First-principles data

Hf2Ir5Ge (#55) / r²SCAN / E_hull 0.0 meV atom⁻¹ / cohesive energy per atom 7.38 eV atom⁻¹ / D(EF) 0.32 per eV per atom / bare Sommerfeld coefficient 6.08 mJ/(mol K²) / ρ 18.73 g/cm3 / formation enthalpy with spin-orbit coupling -0.836 eV atom⁻¹
Ba2Pt4Sb3As (#115) / r²SCAN / E_hull 23 meV atom⁻¹ / cohesive energy per atom 4.61 eV atom⁻¹ / D(EF) 0.55 per eV per atom / bare Sommerfeld coefficient 13.1 mJ/(mol K²) / ρ 10.53 g/cm3 / formation enthalpy with spin-orbit coupling -0.850 eV atom⁻¹